Within HSE06+SOC, positive charge carriers (holes) in Ba₂ZrGeO₆ in Fm-3m, no. 225 is found to have a Seebeck coefficient S at T = 300 K and doping concentration 1e+18 cm⁻³ of 737 μV/K, a Seebeck coefficient S at T = 300 K and doping concentration 1e+19 cm⁻³ of 539 μV/K, a Seebeck coefficient S at T = 300 K and doping concentration 1e+20 cm⁻³ of 343 μV/K and a Seebeck coefficient S at T = 300 K and doping concentration 1e+21 cm⁻³ of 160 μV/K.